Simulation summary

| compound | symmetry | theory | result |
|---|---|---|---|
| CaHI | P4/nmm | hybrid DFT (HSE06) | calculated smallest valence-to-conduction band separation at the same k-point 4.41 eV |
| BeO₄PbSi | Cc | hybrid DFT (HSE06) | calculated smallest valence-to-conduction band separation at the same k-point 5.34 eV |
| Rb3Au3P2 | R-3m | DFT (PBE) | calculated smallest valence-to-conduction band separation at the same k-point 1.21 eV |
| BaI₃Na | R3̄ | hybrid DFT (HSE06) | calculated smallest valence-to-conduction band separation at the same k-point 4.97 eV |
| MnO₄Rb₃ | P2₁/m | DFT (PBE) | calculated smallest valence-to-conduction band separation at the same k-point 1.52 eV |
| Al₂Br₆I₂Pb | C2/m | hybrid DFT (HSE06) | calculated smallest valence-to-conduction band separation at the same k-point 3.98 eV |
| CsInPb₂Se₆ | P1 | HSEsol | calculated smallest valence-to-conduction band separation at the same k-point 1.38 eV; mass density 5.78 g/cm3 |
| Rb2MgHgF6 | Fm-3m | hybrid DFT (HSE06) | calculated smallest valence-to-conduction band separation at the same k-point 5.15 eV |
| Bi₄O₅Se | C2/c | hybrid DFT (HSE06) | calculated smallest valence-to-conduction band separation at the same k-point 1.95 eV |
| CaPbTi2O6 | Pmn21 | hybrid DFT (HSE06) | calculated smallest valence-to-conduction band separation at the same k-point 2.92 eV; calculated fundamental gap including spin–orbit effects 2.85 eV |
| LaMgCuP2 | P3m1 | hybrid DFT (HSE06) | calculated smallest valence-to-conduction band separation at the same k-point 1.83 eV |
| Cs₂I₆SbTl | Fm3̄m | hybrid DFT (HSE06) | calculated smallest valence-to-conduction band separation at the same k-point 1.38 eV; mass density 4.39 g/cm3; E_hull (compound itself excluded from the hull) 24 meV atom⁻¹ |